Computed values

Ge$_5$Te$_6$ (#166); r2SCAN+rVV10; calculated layer band gap: 0.00 eV
AlRuNiHf (#216); r2SCAN meta-GGA; site moments (Ni): 0.35 μB; site moments (Ru): 0.17 μB
columbite-type V$_2$ZnO$_6$, v$_\text{V}$ center; r2SCAN with HSE06 band edges; transition level above valence band (0/-1): 2.05 eV; transition level below conduction band (0/-1): 1.46 eV; transition level above valence band (-1/-2): 2.31 eV; transition level below conduction band (-1/-2): 1.20 eV; transition level above valence band (-4/-5): 3.26 eV; transition level below conduction band (-4/-5): 0.24 eV
C$_{24}$H$_{26}$N$_4$S$_2$ (#2); r2SCAN+rVV10; volume: 9.1 Å³ per atom
RuScBa$_2$O$_6$ (#225); r2SCAN meta-GGA; energy above hull: 0.0 meV/atom; cohesive energy: 5.91 eV/atom; density: 6.37 g/cm³
SnLu$_4$N$_2$S (#187); DFT (PBEsol); lowest optical phonon at the zone centre (negative if imaginary): 57.68 cm⁻¹; resistivity from phonons at 300 K (in the basal plane): 14.27 μΩ cm; resistivity from phonons at 300 K (along c): 235.4 μΩ cm; electron-phonon coupling constant λ: 0.248; electrons' mean free path at 300 K: 9.906 nm
C$_{93}$H$_7$ glass (2.408 g/cc); r2SCAN+rVV10 (remark: a learned potential made the glass; this method failed its lab check; its conductivities tend to be low); Allen-Feldman thermal conductivity at 300 K: 1.83 W/(m K); thermal diffusivity at 300 K: 0.996 mm²/s
Ca$_2$NF (#141); r2SCAN shifted to the HSE06 gap; refractive index at 589 nm (across c): 2.07; refractive index at 589 nm (along c): 2.20
Cs4RbBr5 (I4/mmm); r2SCAN+rVV10; field gradient Vzz (Rb): -1.18 ×10²¹ V/m²; field gradient's asymmetry (Rb): 0.00; quadrupole coupling size (Rb): 3.81 MHz; highest NQR line (Rb): 1.90 MHz
PtFe$_3$ (#47); r2SCAN meta-GGA; resistivity times mean free path along worst axis: 11.4 ×10⁻¹⁶ Ω m²; spin polarisation of current: 64 %
Pd$_6$RhV$_2$ (#12); r2SCAN meta-GGA (remark: metallic, and in good metals electrons carry most of the heat); bulk over shear modulus: 2.27; longitudinal sound speed: 5.21 km/s; transverse sound speed: 2.75 km/s; mean sound speed: 3.07 km/s; Debye temperature: 375 K; minimum lattice thermal conductivity: 1.0 W/(m K)
RbBa2TaO5 (Immm); r2SCAN meta-GGA; volume: 17.8 Å³ per atom